crystal & symmetry & case & theory & remark & result \\
\hline
BaMo3Te3 & - & (0001)-oriented film, ca. 11 Å thick, outermost barium exchanged for thallium & optB88-vdW & - & calculated bandgap energy 0.0 eV \\
MnGa2S4 & I-42m, No. 121 & - & DFT-r2SCAN & - & heat of formation -0.9 eV atom⁻¹ \\
ordered MgTe0.5Se0.5 & I-42d, No. 122 & Mn substituting for Mg (Mn_Mg) & r²SCAN+rVV10 with HSE06 band edges & further charges may be stable & unpaired-spin count for q = +1 4; unpaired-spin count for q = 0 5 \\
Ta4GaC3 & P63/mmc & - & DFT-r2SCAN & - & N_5d(EF) of Ta in states/(eV·Ta atom) 0.45; N_4s(EF) of Ga in states/(eV·Ga atom) 0.052; N_4p(EF) of Ga in states/(eV·Ga atom) 0.17; N_2p(EF) of C in states/(eV·C atom) 0.098 \\
Ga2AlB2Sb5 & R3m, No. 160 & - & DFT-PBEsol & - & lowest zone-center optical phonon frequency (negative if imaginary) 33.94 1/cm \\
Ni7AsP2 & I4/mmm & - & DFT-r2SCAN & - & unscreened Drude ħω_p 4.09 eV; minimum unscreened plasma energy over polarizations 2.15 eV; energy of the lowest plasmon mode 21.05 eV; plasmonic FOM (−Re ε/Im ε) at 633 nm 0.23; solar absorptance αs (opaque) 40 %; VLT (10 nm film) 29 % \\
La5NiGe2 & Pbam, No. 55 & - & DFT-r2SCAN & - & ρλ product along the least favorable axis 98.8 ×10⁻¹⁶ Ω m² \\
SiSbSe3 & - & neutral Se-site vacancy (V_Se) in a sheet, 30-site supercell & HISS+SOC & - & E_vac − E_CBM 4.4 eV \\
ordered W0.375Mo0.625 & Im-3m, No. 229 & - & DFT-PBEsol & - & heat of formation 0.0 eV atom⁻¹ \\
Hf3ZrV8 & P3m1 & - & DFT-r2SCAN & - & 5d-projected electron count per Hf site in the occupied bands 3.1; band center ε_5d − EF of occupied Hf states -1.29 eV; 4d-projected electron count per Zr site in the occupied bands 3.2; band center ε_4d − EF of occupied Zr states -1.25 eV; 3d-projected electron count per V site in the occupied bands 3.9; band center ε_3d − EF of occupied V states -1.19 eV \\
TaP & I41md, No. 109 & Cl substituting for P (Cl_P), substituted fraction x = 1/18 & DFT-PBEsol & - & calculated gap between the highest occupied and lowest unoccupied levels 0.000 eV \\
VCr2CoAs3 & C2/m & - & r²SCAN+rVV10 & - & decomposition energy ΔEd (compound minus competing phases) 89 meV per atom; cohesive energy 4.15 eV atom⁻¹; density of states at the Fermi level 0.35 per eV per atom \\
Nd2US5 & Pnma, No. 62 & (110) surface plane, S termination above 2 S & DFT-r2SCAN & - & outward relaxation of surface S atoms relative to the slab center -0.15 Å \\
In2BiTe & R-3m & - & r²SCAN+rVV10 & - & real part of the dielectric function at 633 nm -1.2; Im(ε) at 633 nm 37 \\
Na2BeSiO4 & P21/c, No. 14 & F substituting for O (F_O), 4e (0.06, 0.24, 0.38) & DFT-HSE06 & - & (+/-) transition level above the valence band 5.60 eV; (+/-) transition level below the conduction band 0.93 eV \\
Re4Ge7 & P-4c2, No. 116 & - & DFT-r2SCAN & - & volume per atom 15 Å3/atom \\